DFT results

At the r2SCAN+U+rVV10 level, CrHoBr6 (C2) shows a m<sub>h</sub>* (∥ layers) of 3.6 m_0, an effective hole mass for density of states calculations of 2.7 m_0, a valence-band effective DOS at room temperature of 1.1e+20 per cm³, an energy separation to the next valence band of the same spin of 0.05 eV and an energy distance to the opposite-spin VBM of 0.08 eV.
At the r2SCAN+U+rVV10 level, CaCo2Mn4O12 (P1) shows a m<sub>h</sub>* (∥ layers) of 3.0 m_0, an effective hole mass for density of states calculations of 10 m_0, a valence-band effective DOS at room temperature of 8e+20 per cm³, an energy separation to the next valence band of the same spin of 0.26 eV and an energy distance to the opposite-spin VBM of 0.45 eV.